First-principles data

La4PdAgAu2 (R-3m) | r²SCAN | modulus of rigidity: 15.0 GPa | Young's modulus E: 41.8 GPa | Poisson's ratio ν: 0.40 | mass per unit volume: 9.12 g/cm³ | incompressibility K: 67.6 GPa | elastic anisotropy index Aᵁ: 0.25